Simulation summary

Crystal; Space group; Case; Functional; Remark; Electron effective mass [m_e]
F₃HTl; #15; -; r²SCAN; -; 2.10
AlAuCdTe₃; #8; -; HISS; -; 0.11
Cs₂I₄Mg; #139; -; LDA; -; 0.40
Li6TaBiO8; Fmm2; -; AM05; -; 1.01
BiPSe₄; #15; -; r2SCAN+rVV10; -; 0.50
BiBrPo; #156; sheet, 2 layers; rVV10; -; 0.20
AlLa₂LuO₆; #6; -; WC; -; 0.55
LuNa₂O₈PW; #73; -; r²SCAN; -; 4.20
Br₄HPu; #2; -; r2SCAN+rVV10; -; 9.80
Cs2Np2O7; C2/m; -; r²SCAN; -; 3.70
AlAu₃Rh₂S₆; #12; -; r²SCAN; -; 0.55
Cs2SO4; Pnma; -; r²SCAN; -; 0.44
Ag₂BiInS₄; #31; -; r2SCAN+rVV10; -; 0.48
S₄Se₂Sn₂Zr; #8; -; rev-vdW-DF2; doubtful: the gap is so narrow that the bands may be inverted; 0.49
AgBr₆Rb; #2; -; r2SCAN+rVV10; -; 0.37
MgHgSn2P4; I-4; -; GGA-PBEsol; -; 0.05
Cs₂MnS₄Si; #70; -; r2SCAN+rVV10; -; 3.80
ClF₂K₃; #71; -; r2SCAN+rVV10; -; 0.53
C₁₁H₁₁F₃N₂O₃S; #2; -; r2SCAN+rVV10; -; 12.00
Bi3SbTe4S2; Pm; -; r2SCAN+D3(BJ); -; 0.11
MgO₁₀V₅; #1; -; r2SCAN+U; -; 6.10
AmO₄Rb₃; #13; -; r²SCAN; -; 5.30
HNa₃S; #221; -; WC; -; 0.37
Bi₂CaO₆Ti; #146; -; AM05; doubtful; 1.64